compound & symmetry & method & result \\
\hline
CdGeS₂ & R3̄m & HSE06+D3 & M_tot per f.u. 0.00 μ_B \\
NbMoSi4 & P6422 & DFT-r2SCAN & total spin moment 0.00 μB/formula unit \\